DFT results

rhombohedral La₃YTe₆ (space group R-3) / r²SCAN+rVV10 / energy above the convex hull 103 meV atom⁻¹ / cohesive energy (E_coh) 4.94 eV per atom / mass per unit volume 5.70 g cm⁻³ / formation energy with SOC -1.728 eV per atom
pyrochlore thulium stannate / HSE06, without spin-orbit coupling (remark: 4f levels left out) / computed energy gap of the photodiode's absorbing layer 4.50 eV
Zr2Cu5Zn5 (space group Pmmm) / r2SCAN meta-GGA / ρ × λ (worst axis) 21.2 ×10⁻¹⁶ Ω m²
SrMgAgAu2 (space group I-4m2) / r2SCAN meta-GGA / E_form -0.56 eV per atom
tetragonal Zn₂SiS₄ (space group I-4) / B3LYP / computed direct band gap 4.03 eV / mass per unit volume 3.19 g cm⁻³ / energy above the lowest-energy combination of other phases 55 meV atom⁻¹
triclinic Mg₃Mo₂O₈(SeO₃) (space group P-1) / r2SCAN meta-GGA / computed band gap 3.09 eV
LiSmEu2O4 (space group Pnma), at 600 K / r2SCAN meta-GGA / median mean free path (MFP) of heat-conducting phonons 12 nm / median group velocity of heat-carrying phonons 2.4 km/s / median τ_ph (heat carriers) 5.0 ps
α-Ho₂Si₂O₇ / r2SCAN meta-GGA / effective hole mass at 11 degrees from the direction perpendicular to the a–c plane 7.7 m_e / effective hole mass along a direction 10° from the a axis 18 m_e
AlSb (aluminum antimonide), Ta_Al, 1/27 substitution / AM05 (remark: doubtful: it includes the strain energy of another functional's geometry) / substitutional energy 3.44 eV
tetragonal Y₄PTe₃ (space group I4/mmm) / r²SCAN+rVV10 / ε_2 at 0.5 eV excluding the intraband (Drude) term 10 / ε_2 at 0.75 eV excluding the intraband (Drude) term 23 / ε_2 at 1 eV excluding the intraband (Drude) term 18 / ε_2 at 1.25 eV excluding the intraband (Drude) term 5.4 / ε_2 at 1.5 eV excluding the intraband (Drude) term 3.1 / ε_2 at 2 eV excluding the intraband (Drude) term 2.2
tetragonal CaMgPt₂Ga (space group I-4m2) / r2SCAN meta-GGA / ε_2 at 0.5 eV excluding the intraband (Drude) term 51 / ε_2 at 0.75 eV excluding the intraband (Drude) term 26 / ε_2 at 1 eV excluding the intraband (Drude) term 27 / ε_2 at 1.25 eV excluding the intraband (Drude) term 26 / ε_2 at 1.5 eV excluding the intraband (Drude) term 16 / ε_2 at 2 eV excluding the intraband (Drude) term 12
TaSb₂ (20-1)/AgGaTe₂ (110) contact / r²SCAN+rVV10 with HSE06 band edges (remark: this method failed a lab check: a barrier's change between two metals on one substrate) / Φ_Bn 0.61 eV / Φ_Bp 0.45 eV
2H-tungsten disulphide, at T = 600 K / r²SCAN+rVV10 / cutoff frequency for 50% of the phonon heat transport 105 1/cm / cutoff frequency for 90% of the phonon heat transport 146 1/cm
Sc4CSe3 (space group R-3m) / r2SCAN meta-GGA / computed band gap 0.00 eV
monoclinic Cs₂YScTe₄ (space group P2/m) / r²SCAN+rVV10 / E_form -1.57 eV per atom
cubic SrCa₁₂Zn₆ (space group Im-3) / r2SCAN meta-GGA / L* (CIELAB colour) 87 / CIELAB a* 1 / b* 0.00 / CIELAB chroma 2